First-principles data

[DFT (PBEsol)] Ba2CdPBi in Cmc21: formation energy from the elements = -0.82 eV/atom
[PET-OMat-S (machine-learned potential)] Li2Ta3 in I4/mmm, No. 139: formation energy from the elements = 0.34 eV/atom
[DFT (PBEsol)] In2S3 in C2/m: formation energy from the elements = -0.56 eV/atom [lab value: In2S3 (SOL-A): formation enthalpy = -85 kcal/mol, or -0.737 eV/atom (298 K)]
[r2SCAN meta-GGA] Cu2Mg2Ca3P4 in P-3m1, No. 164: formation energy from the elements = -1.05 eV/atom
[r2SCAN meta-GGA] Ca2SrB18 in P4/mmm, No. 123: formation energy from the elements = -0.49 eV/atom
[r2SCAN meta-GGA] AlInTe3 in Cc, No. 9: formation energy from the elements = -0.51 eV/atom
[r2SCAN meta-GGA] La2MnIr4Ga3 in P-4m2: formation energy from the elements = -0.77 eV/atom
[r2SCAN meta-GGA] Na5Cu3P4O16 in P-1, No. 2: formation energy from the elements = -2.02 eV/atom
[HSE06+D3(BJ)] Sn3TeS2Se3 in P3m1: formation energy from the elements = -0.42 eV/atom
[r²SCAN+rVV10] Ba2Ca2BiSbO in I4mm: formation energy from the elements = -1.86 eV/atom
[r2SCAN meta-GGA] PdSrBa14 in Amm2, No. 38: formation energy from the elements = -0.04 eV/atom
[r2SCAN meta-GGA] PdMo4V5 in P4/mmm, No. 123: formation energy from the elements = -0.12 eV/atom
[r2SCAN meta-GGA] La10Sn4O3 in I4/mmm: formation energy from the elements = -1.59 eV/atom
[r²SCAN+rVV10] Sr2IBrF2 in P4mm, No. 99: formation energy from the elements = -3.29 eV/atom
[DFT-LDA] Al2GaB2As5 in R3m, No. 160: formation energy from the elements = -0.06 eV/atom
[r²SCAN+rVV10] PaGaLiBr6 in P-31c, No. 163: formation energy from the elements = -1.43 eV/atom
[r2SCAN meta-GGA] CsK2(O2)3 in P6/mmm: formation energy from the elements = -0.90 eV/atom
[r2SCAN meta-GGA] alphaII-vanadium oxyphosphate: formation energy from the elements = -2.43 eV/atom [lab value: VO(PO4) (phase not stated): formation enthalpy = -1658.5 kJ/mol (298 K)]
[r²SCAN+rVV10] OsTl2I2Br4 in C2/m, No. 12: formation energy from the elements = -0.49 eV/atom
[DFT-LDA] BiLiTe2 in R-3m, No. 166 (remark: doubtful: it includes the strain energy of another functional's geometry): formation energy from the elements = -0.51 eV/atom
[DFT (PBEsol)] AgHBrI in Pm, No. 6: formation energy from the elements = -0.25 eV/atom
[r²SCAN+rVV10] 3C-aluminum nitride: formation energy from the elements = -1.65 eV/atom [lab value: AlN (hexagonal, P63mc): formation enthalpy = -318.6 kJ/mol]
[r2SCAN meta-GGA] AuRhCo2Ba2B4 in C222, No. 21: formation energy from the elements = -0.16 eV/atom
[rVV10] Mg2Rb2H4ClF in I4/mmm, No. 139: formation energy from the elements = -1.09 eV/atom